Task: estimate the DFT-r2SCAN result for Bi2CSc6 (space group Fm-3m, no. 225).
Answer: elastic constant (C11) 96.0 GPa, elastic constant (C12) 64.1 GPa and elastic constant (C44) 53.2 GPa

Q: What does DFT-r2SCAN give for FeMnSnTa (space group F-43m, no. 216) (calculated at 300 K)?
A: The lattice thermal conductivity is 11 W/(m K), the isotopically pure lattice thermal conductivity is 12 W/(m K), the lattice thermal conductivity in 100 nm grains is 7.7 W/(m K), the lattice thermal diffusivity is 4.5 mm²/s, the isochoric heat capacity is 2.56 MJ/(m³ K) and the heat capacity weighted anharmonic linewidth percent of frequency is 0.64.

Q: What does r²SCAN+rVV10 give for CuInSe2 (101)/CuAlSe2 (101), lattice match 3 (remark: this method missed its lab check)?
A: The valence offset (film less substrate) is 0.08 eV and the conduction offset (film less substrate) is -1.43 eV.

Task: estimate the DFT-r2SCAN result for Si7Y4 (space group Pmm2, no. 25).
Answer: interband ε2 (3 eV) 15 and interband ε2 (5 eV) 9.0

Q: What does r²SCAN+U give for F6MgNiSr (space group P-31c, no. 163)?
A: The magnetisation is 0.19 T.

Task: estimate the DFT-r2SCAN result for AlPd4Sc2Y (space group R-3m, no. 166).
Answer: mean Bader basin volume (Y) 15.5 Å³, mean Bader basin volume (Sc) 10.8 Å³, mean Bader basin volume (Pd) 24.6 Å³ and mean Bader basin volume (Al) 9.1 Å³

Q: What does r²SCAN+rVV10 with HSE06 band edges give for NaF (100)/GaF3 (01-12)?
A: The valence offset (film less substrate) is 4.95 eV and the conduction offset (film less substrate) is 6.03 eV.

Task: estimate the DFT-r2SCAN result for Ga3Mg3Rh (space group C2/m, no. 12).
Answer: shear modulus 24.4 GPa, Young's modulus 64.6 GPa, Poisson ratio 0.32, density 5.01 g/cm³, hydrostatic bulk modulus 53.7 GPa and universal anisotropy index 3.3

Q: What does DFT-PBEsol give for Hf2MoRu (space group P4/mmm, no. 123)?
A: The density of states within about 0.2 eV of the Fermi level is 0.810 states/eV per atom, the mean Fermi velocity is 5.108 10⁵ m/s, the shear modulus (Hill average) is 83.62 GPa, the Young's modulus (Hill average) is 219.1 GPa, the elastic constant C11 is 312.9 GPa and the elastic constant C12 is 146.6 GPa.

Q: What does DFT-r2SCAN give for Pd2HfAl (space group P63/mmc)?
A: The theoretical band gap with spin-orbit coupling is 0.00 eV.
Experimentally, Pd2HfAl (L2_1, Fm-3m) has a band gap of 0 eV (a metal, no gap).

Q: What does r²SCAN+U give for layered Li2MnO3 (space group C2/m, no. 12)?
A: The mean electron effective mass is 8.30 electron masses.

Task: estimate the DFT-PBEsol result for Zn6SeTe5 (space group P-4m2).
Answer: lowest optical phonon at the zone centre (negative if imaginary) 37.79 cm⁻¹

Q: What does r²SCAN+rVV10 give for PbS (100) deposited on ZnTe (100)?
A: The work of separation is 0.607 J/m², the shortest distance across is 2.34 Å and the interface dipole is -0.772 eV.

Task: estimate the HISS result for Pd5AgTe (space group P4/mmm).
Answer: volume 17 Å³ per atom

Q: What does r²SCAN shifted to the HSE06 gap give for Sr2AcNpN4 (space group P2/m)?
A: The theoretical onset above band gap is 0.02 eV, the onset of direct absorption at 10 per μm is 1.95 eV, the direct absorption at 589 nm is 11 per μm and the efficiency of an ideal solar cell 0.5 μm thick by direct absorption is 31.9 %.

Q: What does DFT-r2SCAN give for As2GdNdO2Zn2 (space group P4mm, no. 99)?
A: The mean electron effective mass is 0.28 electron masses.